Formula	Space group	Case	Functional	Calculated bandgap [eV]	measured
RaMgAs2	Fmm2	-	r2SCAN+rVV10	0.00	-
SrFe4Cm3O12	Pm	-	HSE06	0.00	-
HfSnS4	P2/m	keeping the SnPtS4 lattice	rVV10	0.00	-
Cu3ScO6	Cmmm	-	r2SCAN+U	0.66	-
MgZn3Se4	I-42m	-	HSE06	2.68	-
Ta3Nb4Sn	P4/mmm	-	r2SCAN	0.00	-
potassium tetrasilicate (K2Si4O9)	P-1	-	HSE06	6.19	-
Zr2Se	P-3m1	-	HSE12s	0.00	-
Cs2MnI2Cl4	I4/mmm	-	HSE06	1.01	-
neon (Ne)	Im-3m	at 2 GPa	rVV10	12.15	Ne (solid, Fm-3m) at ambient pressure: band gap 21.4 eV (single crystal)
NaTlFe2S4	C2	-	PBE0	2.62	-
BaPtTeSe6	P312	-	HSE06	0.50	-
MgMn4Ge3	P4/nmm	-	r2SCAN	0.00	-
USe2Br2	C2/m	-	HSE06	2.21	-
SrCd3S4	P4/mmm	on the lattice of SrCa3S4	r2SCAN	0.53	-
BaY3F11	Pmma	-	HSE06	7.74	-